Computed values

Task: estimate the r²SCAN + SOC result for Ba$_{3}$Cu$_{2}$K$_{2}$S$_{10}$Sb$_{2}$ (C2/m) (remark: The undoped crystal's own electrons and holes change the coefficient by 10 μV/K or more up to 10¹⁸ per cm³ at 900 K, and the second set's often at heavier doping and lower temperature too. Those values hang on the gap, and on giving electrons and holes the same relaxation time. r2SCAN usually makes a gap too narrow).
Answer: intrinsic S at 900 K -377 μV/K

Task: estimate the r²SCAN + SOC result for Ag$_{4}$Se$_{4}$Zr (I$\bar{4}$2m).
Answer: intrinsic a-axis thermopower at 900 K -460 μV/K and undoped c-axis Seebeck coefficient at 900 K -639 μV/K